Calculated properties

Q: What does r2SCAN meta-GGA give for Ru3Sr6O14 (P3, No. 143)?
A: The nearest-neighbour bond length d(Ru–O) is 1.78 Å and the nearest-neighbour bond length d(Sr–O) is 2.40 Å.